Calculated properties

With hybrid DFT (HSE06), we obtain for PbTi2O6 (C2/m) a calculated E_g (direct) of 2.70 eV, a density of 6.18 g cm⁻³ and a formation energy ΔE_cp relative to the most competing phases of 33 meV atom⁻¹.
Calculations on Cu3TaTeSe2S (Cm) with hybrid DFT (HSE06) yield a calculated E_g (direct) of 2.81 eV, a calculated band gap with SOC of 2.12 eV and a calculated minimum vertical band gap in the presence of SOC of 2.79 eV.